DFT results

| compound | space group | functional | CB-edge spin splitting Δ$_c$ from r2SCAN [meV] | r²SCAN spin-splitting energy ΔE at the VBM [meV] | Rashba parameter at the conduction band minimum (r2SCAN) [eV Å] | Rashba parameter at the VBM (r2SCAN) [eV Å] | ΔE$_{valley}$ (VBM, r2SCAN) [meV] |
|---|---|---|---|---|---|---|---|
| As$_2$HfIr$_2$Ti | #160 | r2SCAN with spin-orbit coupling | 0.000 | 2 | 0.02 | 0.07 | 0.000 |